| formula | space group | system | method | adsorption energy of CO by RPBE [eV] |
|---|---|---|---|---|
| Ho2Ni3Ir | R-3m | (11-20) surface | RPBE | -2.32 |